Calculated properties

Calculations on Co₄RhNiAl₆ (space group Imm2) with HISS (remark: doubtful) yield a unit cell volume (24 atoms) of 293.8 Å³ and a volume per atom of 12.24 Å³.

Calculations on CsGdCdS₃ (space group Cmcm) with r²SCAN+rVV10 yield a unit cell volume (Z = 4) of 685.4 Å³ and a volume per atom of 28.56 Å³.

Calculations on Ba₃AlWN₅ (space group P2₁/c) with r2SCAN meta-GGA yield a unit cell volume (Z = 4) of 729.6 Å³.

With MS1, we obtain for Nb2PdSi2 (space group Immm) a unit cell volume (Z = 2) of 151.1 Å³.